Calculated properties

With r2SCAN+rVV10, we obtain for Li7SbS2 (space group Imm2) a magnetic moment of 0.00 μB per formula unit.

With r2SCAN+U, we obtain for Mn₂BF₇ (space group C2, no. 5) a net magnetisation per formula unit of 0.00 μB.

Calculations on CuSr₂Ge₂O₇ (space group P-42₁m, no. 113) with r2SCAN yield a net magnetic moment of 0.00 μB/formula unit.

With r2SCAN, we obtain for Sc₂ZnCdCs₂Se₃S₃ (space group Amm2, no. 38) a net magnetisation per formula unit of 0.00 μB.

With r2SCAN+U+rVV10, we obtain for Sn2VO6 (space group Pmn21) (remark: the magnetic order is undecided) a magnetic moment of 1.00 μB/formula unit.

Calculations on Re2Ru5B13 (space group P-6m2) with r2SCAN yield a magnetic moment per formula unit of 0.00 μB.

Calculations on Ru₄Zn₃O₁₂ (space group Im-3, no. 204) with r2SCAN yield a magnetic moment of 10.00 μB per formula unit.

With r2SCAN, we obtain for NaMnAs (space group P4/nmm) a net moment per formula unit of 0.00 μB.

With LDA, we obtain for PdPtCo₂ (space group Pmmm, no. 47) (remark: another spin order may be lower) a magnetic moment per formula unit of 4.27 μB.

With r2SCAN+rVV10, we obtain for Li2BaAg2 (space group I4/mmm) a total magnetic moment per formula unit of 0.00 μB.

With r2SCAN, we obtain for CoAgP₂O₇ (space group P2₁, no. 4) a magnetic moment of 0.00 μB/formula unit.

Calculations on ZnSi₂ (space group P6₃/mmc, no. 194) with r2SCAN+D4 yield a total magnetization of 0.00 μB per formula unit.

With r2SCAN, we obtain for NiCoY (space group Imma, no. 74) a magnetic moment of 0.00 μB per formula unit.

With r2SCAN+rVV10, we obtain for Ga₂₄Th₁₀RbCs₄ (space group Pmma, no. 51) (remark: the magnetic order is undecided) a total spin moment of 0.42 μB/formula unit.

With r2SCAN, we obtain for Zr₃Hf₁₂N₂ (space group P-1, no. 2) a net magnetic moment of 0.00 μB per formula unit.

With r2SCAN, we obtain for MnFeCo3Ni3 (space group Cmmm) (remark: another spin order may be lower) a total magnetic moment of 13.56 μB per formula unit.

Calculations on Co₃LiK₂F₁₂ (space group C2/m, no. 12) with r2SCAN (remark: another spin order may be lower) yield a magnetic moment of 4.00 μB per formula unit.

With PBEsol, we obtain for Al₉GaNi₆Tb₂ (space group P6/mmm, no. 191) (remark: 4f moments left out) a total magnetic moment of 0.00 μB/formula unit.

With PBEsol, we obtain for Al₂ZnS₄ (space group Fd-3m, no. 227) a net moment per formula unit of 0.00 μB.

Calculations on PbNd₃N (space group Pm-3m, no. 221) with HISS (remark: doubtful: the cells may be in different spin or electronic states, so their differences needn't come from the stated change; other calculations of this phase find no net moment) yield a net moment of 11.05 μB/formula unit.

Calculations on ZrFeCl₆ (space group P-31c, no. 163) with PBE yield a total spin moment of 0.00 μB/formula unit.

Calculations on (O2)NbF6 (space group Immm) with r2SCAN+rVV10 yield a total magnetic moment of 0.00 μB per formula unit.

With r2SCAN+U, we obtain for Ir₂CoO₄ (space group Fd-3m, no. 227) a magnetic moment of 0.00 μB per formula unit.

Calculations on V₄CaO₉ (space group P4/n, no. 85) with r2SCAN+U (remark: the magnetic order is undecided) yield a magnetic moment of 0.00 μB per formula unit.

Calculations on MnRu (space group Cmmm, no. 65) with optB88-vdW (remark: not the ground state) yield a magnetic moment of 3.05 μB per formula unit.

With r2SCAN, we obtain for RbNa3Mg4F12 (space group Cmcm) a net moment of 0.00 μB/formula unit.

With PBEsol, we obtain for Ba6FeCoC8 (space group P-1) (remark: another spin order may be lower) a total magnetic moment of 1.06 μB per formula unit.

With r2SCAN+U, we obtain for Fe₂SrO₅ (space group C2/c, no. 15) a total magnetic moment per formula unit of 0.00 μB.

With r2SCAN+rVV10, we obtain for Fe₂BaO₄ (space group P6₃22, no. 182) a total magnetic moment of 0.00 μB/formula unit.

Calculations on Rb₂Mn₂C₁₂O₁₂·2H₂O (space group P2₁/c, no. 14) with r2SCAN+rVV10 yield a magnetic moment of 0.00 μB/formula unit.

Calculations on CaLa2TiO6 (space group P21/c) with HSE06 yield a total spin moment of 0.00 μB per formula unit.

With r2SCAN, we obtain for Al₂C (space group P2₁/c, no. 14) a magnetic moment of 0.00 μB per formula unit.